Simulation summary

| formula | symmetry | system | theory | theoretical E_gap [eV] | experiment |
|---|---|---|---|---|---|
| Ni3Ti3GeSi2 (10-10) surface | P-62m | slab thickness = 5.3 Å | HSE06 | 0.00 | - |
| CaIn2O4 | Fd-3m | - | r2SCAN | 2.65 | CaIn2O4 (Pnma): band gap = 3.2 eV (powder, approximate, RuO2-loaded photocatalyst) |